Sb4O7 (P-1, No. 2) | r²SCAN | formation energy -1.41 eV atom⁻¹
WMoRu3Rh3 (Amm2, No. 38) | GGA-PBEsol | formation energy -0.20 eV atom⁻¹
FeWO4Cl (P4/nmm, No. 129) | r²SCAN+U+rVV10 | formation energy -1.81 eV atom⁻¹
hafnium carbodiimide (C2/c, No. 15) | r²SCAN+rVV10 | formation energy -0.62 eV atom⁻¹
TbSeBr (Pmmn, No. 59) | r²SCAN+rVV10 | formation energy -2.17 eV atom⁻¹
NiV3O8 (P1, No. 1) | r²SCAN+U | formation energy -2.15 eV atom⁻¹
BaAgAs (P63/mmc, No. 194) | HSEsol | formation energy -0.93 eV atom⁻¹
Sn2Sb2Te3Se2 (Cm, No. 8) | DFT-LDA | formation energy -0.16 eV atom⁻¹
Mn12P5 (I4/m) | r²SCAN | formation energy -0.43 eV atom⁻¹
uranium trisilicide (Pm-3m, No. 221) | MACE-MPA-0 (a learned potential that was trained on PBE), at its own relaxed structure and not DFT's | formation energy -0.38 eV atom⁻¹; vs experimental value: formation enthalpy -31.6 kcal/mol (298 K)
BaTe4O9 (C2/c, No. 15) | r²SCAN | formation energy -1.46 eV atom⁻¹
HfGe4SiN8 (R3m, No. 160) | PET-OMat-S (machine-learned potential) | formation energy -0.31 eV atom⁻¹
CrTa2Se2S4 (R3m, No. 160) | r²SCAN+rVV10 | formation energy -0.99 eV atom⁻¹
Ti3MoAl2 (P-3m1) | revTPSS (remark: doubtful: it includes the strain energy of another functional's geometry) | formation energy -0.39 eV atom⁻¹
D019 Sc3In | HSE | formation energy -0.34 eV atom⁻¹
SrTa2O6 (Pnma) | rev-vdW-DF2 | formation energy -3.20 eV atom⁻¹
silver(II) oxide (P42/mmc, No. 131) | RPA@r²SCAN | formation energy -0.02 eV atom⁻¹; vs experimental value: Ag2O2 (P21/c): formation enthalpy -24.3 kJ/mol (single crystal, 298 K)
NbWMoSi6 (Fmm2, No. 42) | r²SCAN+SOC | formation energy -0.39 eV atom⁻¹
Li2AgPuCl6 (R3, No. 146) | r²SCAN+U | formation energy -1.90 eV atom⁻¹
ScNi4Ga (Cmmm, No. 65) | RPA@r²SCAN | formation energy -0.43 eV atom⁻¹
Ba3ZnPu2O9 (P-3m1, No. 164) | r²SCAN+U | formation energy -2.97 eV atom⁻¹
CaLa3Se4 (Pm-3m, No. 221) | r²SCAN+rVV10 | formation energy -2.26 eV atom⁻¹
AgTi(SO4)2 (C2/m) | r²SCAN+U | formation energy -1.78 eV atom⁻¹
Ba2Fe6O11 (Pnnm, No. 58) | r²SCAN+U | formation energy -2.04 eV atom⁻¹
AgPdIO6 (P-31c, No. 163) | r²SCAN | formation energy -0.34 eV atom⁻¹
TiSnTaSe6 (P3m1, No. 156) | HSE06+D3(BJ) | formation energy -0.83 eV atom⁻¹
WCo (Pmma) | MS-PBEl (remark: doubtful: it includes the strain energy of another functional's geometry) | formation energy 0.08 eV atom⁻¹
Nd2Mn2O7 (Fd-3m, No. 227) | r²SCAN+U | formation energy -2.75 eV atom⁻¹
Pu2CuSi2 (C2/m, No. 12) | r²SCAN | formation energy -0.56 eV atom⁻¹
MgNdNi2P2 (P-3m1, No. 164) | SevenNet-l3i5 (machine-learned potential) | formation energy -0.90 eV atom⁻¹
Mn2Fe5In (I4/mmm, No. 139) | GGA-PBEsol | formation energy 0.16 eV atom⁻¹
Y2Ru (I4/mcm, No. 140) | r²SCAN | formation energy -0.30 eV atom⁻¹